DFT results

r2SCAN run on Pd₄PtCu₇ intermetallic in P-3m1 finished: states at the Fermi level per eV per atom of its element (Pd 4d) = 0.63, states at the Fermi level per eV per atom of its element (Pt 5d) = 0.47, states at the Fermi level per eV per atom of its element (Cu 3d) = 0.10
r²SCAN with HSE06's shift run on a-Ga₀.₂₈Se₀.₇₂ (remark: a learned potential made the glass) finished: refractive index at 1550 nm = 2.648
r2SCAN run on Lu2O2(O2) in C2/m finished: net moment = 0.0 μB per atom
r²SCAN+rVV10 run on magnesium neptunium chloride MgNpCl₆ in R-3 finished: electron mass (in the ab plane) = 19 m_e, electron mass (along c) = 7.4 m_e
r2SCAN run on Hf₂FeCoIr₂Al₂ in P-4m2 finished: states at the Fermi level per eV per atom of its element (Hf 5d) = 0.12, states at the Fermi level per eV per atom of its element (Fe 3d) = 0.10, states at the Fermi level per eV per atom of its element (Co 3d) = 0.18, states at the Fermi level per eV per atom of its element (Ir 5d) = 0.10, states at the Fermi level per eV per atom of its element (Al 3p) = 0.099
SevenNet-0 (machine-learned potential) run on BaCaMgAu₂ intermetallic in I-4m2, neutral point defect V_Ca, pure-element reservoirs, 25-atom supercell finished: defect formation energy = 1.2 eV
HSE06 with spin–orbit coupling run on TlNbOBr4 in C2, electrons finished: highest power factor over relaxation time (300 K) = 10 ×10¹⁰ W/(m K² s), highest power factor over relaxation time (600 K) = 17 ×10¹⁰ W/(m K² s), highest power factor over relaxation time (900 K) = 21 ×10¹⁰ W/(m K² s)
r2SCAN run on Ca₂Ni₃Ga₂ intermetallic in C2/m finished: unscreened plasma energy of free electrons = 4.29 eV, least unscreened plasma energy over polarisations = 2.32 eV, lowest plasmon = 13.07 eV, plasmonic quality −ε1/ε2 at 633 nm = 0.39, sunlight absorbed by an opaque piece = 41 %, daylight through a 10 nm film = 37 %
r2SCAN run on niobium phosphide (NbP) in I4₁md, single sulfur impurity atom (remark: it replaces P; with a chemical potential of -1.6 eV for the replaced atom) finished: heat of solution from its element = -1.87 eV
r²SCAN+rVV10 run on NiBSe₃ in C2/m, evaluated at temperature T = 300 K finished: lattice thermal conductivity within one 100 nm grain (a) = 18 W/(m K), lattice thermal conductivity within one 100 nm grain (b) = 16 W/(m K), lattice thermal conductivity within one 100 nm grain (c) = 2.5 W/(m K)
r2SCAN run on CaLa₂MgRu intermetallic in P4/mmm finished: electrons outside the atoms per formula unit = 0.20
PBEsol run on HfPdCuIn intermetallic in F-43m finished: calculated band gap = 0.0 eV
r2SCAN run on Zr2Ni7 in C2/m, (110) surface, ending in half a plane of Ni over Zr, Ni and Ni finished: work function = 3.4 eV
r²SCAN with HSE06 band edges run on β-sodium gallate, point defect V_O, on the 4a site, fractional coordinates 0.04, 0.59, 0.36 (remark: further charges may be stable) finished: zero phonon line (electron capture at charge +2) = 2.43 eV, relaxation energy (electron capture at charge +2) = 1.44 eV, mean phonon energy (electron capture at charge +2) = 27 meV, lower bound on the Huang Rhys factor (electron capture at charge +2) = 53.6, classical barrier to nonradiative capture (electron capture at charge +2) = 0.17 eV, emission peak if radiative (electron capture at charge +2) = 0.99 eV
HSE06 run on GeIrSe in P2₁/c finished: calculated least direct gap = 1.66 eV, calculated band gap with spin-orbit coupling = 1.43 eV, calculated least direct gap with spin-orbit coupling = 1.61 eV
r²SCAN+rVV10 with HSE06 band edges run on Cs₂RbGe₂Br₇ in C2/m, point defect Geᵢ, Δμ from equilibrium with the host's decomposition products (remark: further charges may be stable) finished: formation energy with Fermi level in mid gap = 2.26 eV
r²SCAN+U run on strontium manganate(VI) (SrMnO₄) in P2₁/c finished: field gradient Vzz (Sr) = 5.01 ×10²¹ V/m², field gradient's asymmetry (Sr) = 0.41, quadrupole coupling size (Sr) = 37.0 MHz, highest NQR line (Sr) = 6.08 MHz, field gradient Vzz (Mn) = 9.36 ×10²¹ V/m², field gradient's asymmetry (Mn) = 0.64
r2SCAN run on magnesium technetium hydride Mg₃TcH₇ in P6₃/mmc finished: mean electron mass = 1.20 electron masses
r2SCAN run on NbZr/HfO₂ interface (remark: a learned potential made the glass; this method failed a lab check: effective work function on HfO₂) finished: effective work function = 3.67 eV
r²SCAN+rVV10 run on CaAu₂Bi₂ intermetallic in P2₁/m finished: width of hyperbolic range = 0.00 eV, mean interband ε2 from 800 to 2500 nm = 37
r²SCAN with spin–orbit coupling run on calcium platinum phosphide CaPtP in Pmc2₁ (remark: The undoped crystal's own electrons and holes change the coefficient by 10 μV/K or more up to 10²⁰ per cm³ at 300 K, up to 10²⁰ at 600 K and up to 10²¹ at 900 K, and the second set's often at heavier doping and lower temperature too. Those values, of which some even have their sign reversed, hang on the overlap, and on giving electrons and holes the same relaxation time. r2SCAN can close a real gap. HSE06 gives these bands no gap) finished: undoped Seebeck coefficient (a, 300 K) = -52 μV/K, undoped Seebeck coefficient (a, 600 K) = -67 μV/K, undoped Seebeck coefficient (a, 900 K) = -68 μV/K, undoped Seebeck coefficient (b, 300 K) = -20 μV/K, undoped Seebeck coefficient (b, 600 K) = -34 μV/K, undoped Seebeck coefficient (b, 900 K) = -56 μV/K
r2SCAN run on Sr₆In₅ intermetallic in Immm finished: electrons per atom (filled shells, In 5s) = 1.7, band centre from the Fermi level (filled shells, In 5s) = -5.14 eV, electrons per atom (filled shells, In 5p) = 2.8, band centre from the Fermi level (filled shells, In 5p) = -1.17 eV
r²SCAN+rVV10 run on BiSnBS₄ in P2₁ finished: elastic constant (C44) = 5.9 GPa, elastic constant (C55) = 13.5 GPa, elastic constant (C66) = 10.8 GPa, elastic constant (C15) = -4.9 GPa, elastic constant (C25) = -1.9 GPa, elastic constant (C35) = 4.7 GPa
r2SCAN run on CrRu₆Ga₅ intermetallic in Immm finished: energy of formation = -0.3 eV per atom
PBEsol run on Li2BaTiO4 in I-42m, +1.5% uniaxial strain along [001] finished: static permittivity = 11
r2SCAN run on La₃Pd₃Cu₂ intermetallic in Cmcm finished: interband ε2 (0.5 eV) = 77, interband ε2 (0.75 eV) = 53, interband ε2 (1 eV) = 42, interband ε2 (1.25 eV) = 30, interband ε2 (1.5 eV) = 22, interband ε2 (2 eV) = 13
PBEsol run on ordered BeSn₀.₅Ge₀.₅BiAs in C2 finished: energy of formation = 0.1 eV per atom
r2SCAN run on TiMnFeSn intermetallic in F-43m finished: states at Fermi level with spin-orbit coupling = 0.44 per eV per atom
HSE06 run on rubidium calcium thorium oxide Rb₂CaThO₄ in P2/m, ε_biax = +3.6% in the (010) plane, all other strains zero finished: calculated band gap = 4.2 eV
PBEsol run on ordered In₀.₅Ga₀.₅AlO₃ in C2/c finished: lowest optical phonon at the zone centre (negative if imaginary) = 54.08 cm⁻¹
r2SCAN run on Ca5Rh2Bi in I4/mcm finished: magnetisation = 0.018 T, spin polarisation at Fermi level = 6 %
HSE06 run on WC-type zirconium monotelluride finished: lowest optical phonon at the zone centre (negative if imaginary) = 206.9 cm⁻¹